Computed values

Formula  Symmetry  Theory  Result
Cu2TiGa  Fm-3m  r2SCAN  mean Bader basin volume (Cu) 14.2 Å³; mean Bader basin volume (Ti) 10.1 Å³; mean Bader basin volume (Ga) 14.6 Å³
C11H19N3O3  P1  r²SCAN+rVV10  mean Bader basin volume (C) 7.7 Å³; mean Bader basin volume (H) 6.1 Å³; mean Bader basin volume (O) 17.7 Å³; mean Bader basin volume (N) 13.1 Å³
Ag3 Mn1 Pd12  #123  r2SCAN  mean Bader basin volume (Mn) 10.7 Å³; mean Bader basin volume (Pd) 15.8 Å³; mean Bader basin volume (Ag) 14.9 Å³
Ca2 La1 Te4 Y1  #10  r²SCAN+rVV10  mean Bader basin volume (Ca) 14.6 Å³; mean Bader basin volume (La) 24.3 Å³; mean Bader basin volume (Y) 17.9 Å³; mean Bader basin volume (Te) 44.9 Å³
Pd1 Rh1 Zr1  #8  r2SCAN  mean Bader basin volume (Zr) 12.7 Å³; mean Bader basin volume (Rh) 18.9 Å³; mean Bader basin volume (Pd) 17.8 Å³
Ga1 Hf2  #194  r2SCAN  mean Bader basin volume (Hf) 17.8 Å³; mean Bader basin volume (Ga) 22.1 Å³
VPd6Zn5  Cmmm  r2SCAN  mean Bader basin volume (V) 10.5 Å³; mean Bader basin volume (Pd) 17.0 Å³; mean Bader basin volume (Zn) 11.4 Å³
Fe1 Nb2 Se10 Ta1  #6  r²SCAN+rVV10  mean Bader basin volume (Fe) 11.2 Å³; mean Bader basin volume (Ta) 13.3 Å³; mean Bader basin volume (Nb) 12.8 Å³; mean Bader basin volume (Se) 25.9 Å³
K1 O12 Th2 V3  #15  r2SCAN  mean Bader basin volume (K) 21.0 Å³; mean Bader basin volume (Th) 17.0 Å³; mean Bader basin volume (V) 7.5 Å³; mean Bader basin volume (O) 15.5 Å³
K₂Na(CO₃)(HCO₃)·2H₂O  #62  r²SCAN+rVV10  mean Bader basin volume (K) 19.1 Å³; mean Bader basin volume (Na) 8.6 Å³; mean Bader basin volume (H) 1.6 Å³; mean Bader basin volume (C) 3.7 Å³; mean Bader basin volume (O) 17.4 Å³
In1 Pd9 V2  #123  r2SCAN  mean Bader basin volume (V) 10.1 Å³; mean Bader basin volume (Pd) 16.2 Å³; mean Bader basin volume (In) 14.6 Å³
C₃H₉N₃O₃  #2  r²SCAN+rVV10  mean Bader basin volume (C) 7.9 Å³; mean Bader basin volume (H) 4.8 Å³; mean Bader basin volume (O) 15.6 Å³; mean Bader basin volume (N) 13.1 Å³